Simulation summary

orthorhombic silver cadmium gallium sulfide (AgCd2GaS4) (Pmn2_1) by G₀W₀@r2SCAN (with r2SCAN's spin-orbit coupling added) => minimum vertical band gap from one-shot GW with spin-orbit coupling 2.40 eV, calculated direct QP gap minus fundamental QP gap (G_0W_0, SOC included) 0.00 eV
wurtzite MgS (P63mc) by G₀W₀@r2SCAN => minimum vertical band gap from one-shot GW with spin-orbit coupling 5.56 eV, calculated direct QP gap minus fundamental QP gap (G_0W_0, SOC included) 0.00 eV
monoclinic Ca4LaO(BO3)3 (Cm) by G₀W₀@r2SCAN (with r2SCAN's spin-orbit coupling added) => minimum vertical band gap from one-shot GW with spin-orbit coupling 7.19 eV, calculated direct QP gap minus fundamental QP gap (G_0W_0, SOC included) 0.00 eV